Calculated properties

r²SCAN+rVV10 predicts that C₅H₁₂N₂O₃ in P2/c, monoclinic has an electron density of states mass of 4.2 m_e, an effective density of conduction states at 300 K of 2.1e+20 per cm³, a distance to the next conduction band of 0.04 eV, a hole mass of 4.5 m_e, a hole density of states mass of 6.2 m_e and an effective density of valence states at 300 K of 3.9e+20 per cm³.
r²SCAN+rVV10 gives Cl3 I1 Tl4 in Cmmm, orthorhombic an electron density of states mass of 0.55 m_e, an effective density of conduction states at 300 K of 1e+19 per cm³, a distance to the next conduction band of 0.29 eV, a hole mass of 0.41 m_e, a hole density of states mass of 0.44 m_e and an effective density of valence states at 300 K of 7.2e+18 per cm³.
r²SCAN+rVV10 gives C₃H₄N₉O₃Rb in P-1, triclinic an electron density of states mass of 19 m_e, an effective density of conduction states at 300 K of 2e+21 per cm³, a distance to the next conduction band of 0.00 eV, a hole density of states mass of 18 m_e, an effective density of valence states at 300 K of 1.9e+21 per cm³ and a distance to the next valence band of 0.00 eV.
r²SCAN+rVV10 gives TlAs4O6Br in P6/mmm an electron density of states mass of 2.6 m_e, an effective density of conduction states at 300 K of 1.1e+20 per cm³, a distance to the next conduction band of 0.01 eV, a hole mass of 1.1 m_e, a hole density of states mass of 2.6 m_e and an effective density of valence states at 300 K of 1.1e+20 per cm³.
r²SCAN+rVV10 gives AuBr in P42/ncm an electron density of states mass of 0.67 m_e, an effective density of conduction states at 300 K of 1.4e+19 per cm³, a distance to the next conduction band of 0.79 eV, a hole mass of 0.72 m_e, a hole density of states mass of 2.8 m_e and an effective density of valence states at 300 K of 1.2e+20 per cm³.
r²SCAN+rVV10 predicts that Cd3 Ge2 K2 S8 in C2, monoclinic has an electron density of states mass of 0.31 m_e, an effective density of conduction states at 300 K of 4.3e+18 per cm³, a distance to the next conduction band of 1.12 eV, a hole mass of 1.1 m_e, a hole density of states mass of 0.98 m_e and an effective density of valence states at 300 K of 2.4e+19 per cm³.
r²SCAN+U+rVV10 predicts that Be2 Br6 Mn1 in Ibam, orthorhombic has an electron density of states mass of 8.6 m_e, an effective density of conduction states at 300 K of 6.3e+20 per cm³, a distance to the next conduction band of its spin of 0.13 eV, a hole mass of 3.2 m_e, a hole density of states mass of 4.0 m_e and an effective density of valence states at 300 K of 2e+20 per cm³.
r²SCAN+U predicts that NaFe2F6 in P42nm has an electron density of states mass of 19 m_e, an effective density of conduction states at 300 K of 2e+21 per cm³, a distance to the next conduction band of its spin of 0.00 eV, a distance to the conduction bottom of the other spin of 2.61 eV, a hole density of states mass of 25 m_e and an effective density of valence states at 300 K of 3.1e+21 per cm³.
r²SCAN predicts that CuMgO2 in P21/m has an electron density of states mass of 12 m_e, an effective density of conduction states at 300 K of 1.1e+21 per cm³, a distance to the next conduction band of its spin of 0.00 eV, a hole mass of 5.8 m_e, a hole density of states mass of 8.6 m_e and an effective density of valence states at 300 K of 6.4e+20 per cm³.
r²SCAN gives orthorhombic Nd₂TiO₅ an electron density of states mass of 4.9 m_e, an effective density of conduction states at 300 K of 2.7e+20 per cm³, a distance to the next conduction band of 0.00 eV, a hole mass of 2.7 m_e, a hole density of states mass of 8.0 m_e and an effective density of valence states at 300 K of 5.7e+20 per cm³.
r²SCAN+U gives La2MnFeO6 in P-1 an electron density of states mass of 1.5 m_e, an effective density of conduction states at 300 K of 4.5e+19 per cm³, a distance to the next conduction band of its spin of 1.15 eV, a distance to the conduction bottom of the other spin of 1.05 eV, a hole mass of 5.5 m_e and a hole density of states mass of 4.6 m_e.
r²SCAN+U predicts that F2 I4 Tl2 U1 in C2/m, monoclinic has an electron density of states mass of 19 m_e, an effective density of conduction states at 300 K of 2e+21 per cm³, a distance to the next conduction band of its spin of 0.00 eV, a distance to the conduction bottom of the other spin of 0.53 eV, a hole mass of 2.6 m_e and a hole density of states mass of 1.4 m_e.